r2SCAN run on Cs₃Rb₄GdO₅ (P1, triclinic) finished: unit-cell volume (13 atoms) = 343.2 Å³